WC run on bcc Ta, +2.4% strain applied along the [111] axis finished: resistivity times mean free path, ρλ (in the basal plane) = 4.256 10⁻¹⁶ Ω m², resistivity times mean free path, ρλ (along c) = 4.138 10⁻¹⁶ Ω m²
DFT (PBEsol) run on BaRhZn2 (R3m), constrained to the BaRhCu2 lattice finished: resistivity times mean free path, ρλ (in the basal plane) = 16.70 10⁻¹⁶ Ω m², resistivity times mean free path, ρλ (along c) = 35.37 10⁻¹⁶ Ω m²